DFT results

Compound; Symmetry; System; Theory; Result
Li2CaSiO4 (lithium calcium silicate); I-42m, tetragonal; electron transport; r2SCAN + SOC; "thermopower S with 1e+18 carriers/cm³ at 600 K -497 μV/K; thermopower S with 1e+19 carriers/cm³ at 600 K -302 μV/K; thermopower S with 1e+20 carriers/cm³ at 600 K -127 μV/K"
ordered Cu2Cd0.5Zn0.5O4; P2/c, monoclinic; -; r2SCAN's bands fitted to HSE06's (with spin-orbit coupling); HSE06+SOC band gap of the bands used 1.81 eV
Cd3BeO4; Pmn21, orthorhombic; -; r²SCAN; "shortest Be–O bond length 1.64 Å; shortest Cd–O bond length 2.17 Å"
ordered Mg0.8Cd0.2Te; P3m1, trigonal; -; r2SCAN + SOC; intrinsic a-axis thermopower at 900 K -603 μV/K
RhPtAg; P2/m; 1 + 1 superlattice; PBEsol; bulk elastic modulus 217 GPa
MnFeRh4Ga2; P4/mmm, tetragonal; -; r²SCAN; bulk elastic modulus 210 GPa
LaAgOSe; P4/nmm, tetragonal; at T = 300 K; r²SCAN; "third- to second-order force ratio F3/F2 in percent at classical thermal displacements 18; percent 4-phonon contribution to τ⁻¹ of heat-carrying phonons 14; percent of lattice heat conduction due to interband phonon tunneling 9"
Ti2Fe3Al; P63/mmc, hexagonal; double counting: fixed, bands: pbesol, kelvin: 600; PBEsol+DMFT at 600 K with a fixed double counting; proportion of states on the magnetic ions at the poorer edge of the DMFT band gap, defined as 0 if the gap is absent or set by a broad band 0.00 %